First-principles data

According to r²SCAN+rVV10, AgAlTe2 (P-4m2, no. 115) has a ΔEf of -0.37 eV atom⁻¹.

According to HSEsol, RbSnSb (Imm2) has a ΔEf of -0.30 eV atom⁻¹.